DFT results

When ZrPtZn [Cmcm, #63] is calculated with SevenNet-l3i5 (machine-learned potential), the conventional cell volume is 213.5 Å³ and the number of formula units Z is 4.

When La2Pd2Cd [P4/mbm] is calculated with PET-MAD-S 1.6 (machine-learned potential), the unit-cell volume (Z = 2) is 247.2 Å³ and the volume per atom is 24.72 Å³.

We ran DFT-r2SCAN on MgIr₂ZnGa₂ [P-3m1, #164] and found that its volume of the unit cell is 86.70 Å³, its number of atoms in the cell is 6 and its volume per atom is 14.45 Å³.

When Ag7AuZn8 [Pm-3m] is calculated with MACE-MPA-0 (machine-learned potential), the unit cell volume is 257.3 Å³ and the number of formula units Z is 1.

When Cs₂KLiSe₂ [Ibam, #72] is calculated with r2SCAN+rVV10, the unit cell volume (24 atoms) is 807.1 Å³.

When Co3Ni [P-6m2] is calculated with DFT-PBEsol, the cell volume V is 41.44 Å³ and the number of atoms in the cell is 4.

When Pd₃ZnB [Cmmm, #65] is calculated with DFT-r2SCAN, the cell volume is 273.2 Å³, the number of atoms in the cell is 20 and the volume per atom is 13.66 Å³.

When RbLiBe₂H₆ [C2, #5] is calculated with DFT-r2SCAN, the conventional cell volume is 238.4 Å³, the number of atoms in the cell is 20 and the volume per atom is 11.92 Å³.

We ran DFT (LDA) on CsAgTe [P-6m2, #187] and found that its cell volume V (Z = 1) is 102.5 Å³.

When Ge₉Sn [I-4, #82] is calculated with GFN1-xTB (tight binding), the unit cell volume (20 atoms) is 498.8 Å³.

When TiTa3Nb2Ge3 [R3] is calculated with DFT-HSE06, the unit-cell volume (hexagonal axes, Z = 3) is 483.1 Å³.

We ran SOGGA11-X on LiCa₄B₃N₆ [Im-3m, #229] and found that its volume of the conventional unit cell (Z = 2) is 361.2 Å³.

When SrPtSi [P2₁3, #198] is calculated with DFT-r2SCAN, the cell volume (12 atoms) is 275.9 Å³.

We ran DFT-PBEsol on FeCo₂Ni₄ [R3m, #160] and found that its cell volume V (hexagonal axes, Z = 3) is 220.4 Å³.

When Sc₅Rh₄Cu [P4/mmm, #123] is calculated with DFT-r2SCAN, the cell volume V is 167.4 Å³ and the number of formula units Z is 1.

When tellurite (TeO₂) is calculated with HSE06+D3, the cell volume (24 atoms) is 376.6 Å³.

We ran DFT-PBE on Cr₂PSe₃Br₃ [Cc, #9] and found that its cell volume is 947.2 Å³ and its number of formula units Z is 4.

When Mg₃Al₂Ge₃ [Pnma, #62] is calculated with DFT-r2SCAN, the unit cell volume (32 atoms) is 621.4 Å³ and the volume per atom is 19.42 Å³.

When Ga₃P₂As [P3m1, #156] is calculated with MACE-MPA-0 (machine-learned potential), the cell volume V is 130.6 Å³ and the number of atoms in the cell is 6.

We ran SevenNet-l3i5 (machine-learned potential) on NaNb₂O₅ [Cmmm, #65] and found that its volume of the unit cell (Z = 2) is 205.1 Å³ and its volume per atom is 12.82 Å³.

When HfTi₂Zn₂Al₂ [C2/m, #12] is calculated with DFT-HSE06, the cell volume V is 462.0 Å³ and the number of formula units Z is 4.

We ran PET-MAD-S 1.6 (machine-learned potential) on gray tin (Sn) and found that its cell volume (8 atoms) is 285.1 Å³.

We ran r2SCAN+rVV10 on NaLiOsBr₆ [P-31c, #163] and found that its unit cell volume (Z = 2) is 477.0 Å³.

We ran DFT-PBE on Ni2PCl [P-4m2] and found that its volume of the conventional unit cell is 63.69 Å³ and its number of formula units Z is 1.